DFT results

compound; functional; interfacial energy [J/m^2]
film of NiSi₂ on GaAs(110); r2SCAN; 0.930